DFT results

When a (0001)-oriented MgNi4Ti3 surface in R-3m, No. 166 is calculated with the study of adsorption in HSE06+D4 (starting from r²SCAN's structures), the ΔE_H* (HSE06+D4) is -0.58 eV.